Cl3NaSn (R3m) | r2SCAN | calculated band gap 4.5 eV
ZrTiO4 (Cmm2) | r2SCAN | electronic permittivity 5.30 | lowest optical vibration at Γ 125 cm⁻¹ | highest vibration at Γ, with the longitudinal shift 831 cm⁻¹
C15 Co2Hf, uniaxial ε_[001] = +3%, ε_⊥ = 0 | PET-OMat-S (machine-learned potential) | energy relative to the unstrained cell 8.603 meV/atom | uniaxial stress, positive in tension 6.522 GPa
AlGaSe4Zn (I-4) | HSE06 | calculated least direct gap 2.80 eV
F6HgRbSc (Amm2) | HSE06 | calculated least direct gap 5.72 eV
α-Hf, sheared by +6.75% between the [1-100] and [11-20] axes | PBE | lowest optical phonon at the zone centre (negative if imaginary) 78.33 cm⁻¹
F4Sn (I4/mmm), nanosheet, 3 monolayers | r²SCAN+D3(BJ) | cleavage energy 0.5 J/m²
B5MnTa4 (Cmcm), double counting: fixed, kelvin: 600 | PBEsol+DMFT at 600 K with a fixed double counting | magnetic ions' share of the states at the poorer edge of the gap by DMFT, taken as 0 if there is no gap or a wide band sets it 0.0 %
NbS3Se (P1) | r²SCAN+rVV10 | density 3.96 g/cm³ | energy above competing phases 66 meV/atom | cohesive energy 4.45 eV/atom
LiTaWO6 (R3) | r2SCAN | density 7.46 g/cm³ | energy above competing phases 16 meV/atom | cohesive energy 6.49 eV/atom
KSrTaO4 (P4/nmm) | r²SCAN+rVV10 | volume 15 Å³ per atom
HfSb2Se5 (P-3m1) | r²SCAN+D4 | magnetic moment 0.0 μB per atom
Se3SnSr2 (Imm2) | r²SCAN+rVV10 | formation energy -1.7 eV per atom
Ga2LiRu (Fm-3m), (111)-oriented surface, alternative slab cut | r²SCAN+rVV10 | surface energy 1.2 J/m²
AsLiSr (Pnma) | DD-RSH-CAM with spin-orbit coupling | calculated band gap 1.6 eV
La3SbSe2 (I4/mmm) | r²SCAN+rVV10 | calculated band gap 0.0 eV